Within r2SCAN, quasi-harmonic to first order, rhombohedral Ca3MgAl6O12 (space group #160) is found to have a mean linear thermal expansion at 300 K by r2SCAN of 3.7 10⁻⁶/K, a mean linear thermal expansion from 300 to 1000 K by r2SCAN of 5.3 10⁻⁶/K, a mean Grüneisen parameter at 300 K by r2SCAN of 0.32 and a thermal pressure coefficient at 300 K by r2SCAN of 0.58 MPa/K.
Within r2SCAN, quasi-harmonic to first order, orthorhombic Cu13Al3 (space group #38) is found to have a mean linear thermal expansion at 300 K by r2SCAN of 14.95 10⁻⁶/K, a mean linear thermal expansion from 300 to 1000 K by r2SCAN of 15.7 10⁻⁶/K, a mean Grüneisen parameter at 300 K by r2SCAN of 2.04 and a thermal pressure coefficient at 300 K by r2SCAN of 6.62 MPa/K.
Within r2SCAN, quasi-harmonic to first order, rock-salt ScN (space group Fm-3m) is found to have a mean linear thermal expansion at 300 K by r2SCAN of 8.0 10⁻⁶/K, a mean linear thermal expansion from 300 to 1000 K by r2SCAN of 9.4 10⁻⁶/K, a mean Grüneisen parameter at 300 K by r2SCAN of 1.81 and a thermal pressure coefficient at 300 K by r2SCAN of 4.96 MPa/K. Experimentally, it has a linear thermal expansion coefficient of 8.1 10⁻⁶/K (Debye-Scherrer X-ray diffraction).
tetragonal Hf5Si4 (space group #92) was studied in r2SCAN, quasi-harmonic to first order, where its mean linear thermal expansion at 300 K by r2SCAN equals 7.6 10⁻⁶/K, its mean linear thermal expansion from 300 to 1000 K by r2SCAN equals 8.2 10⁻⁶/K, its mean Grüneisen parameter at 300 K by r2SCAN equals 1.61 and its thermal pressure coefficient at 300 K by r2SCAN equals 3.45 MPa/K.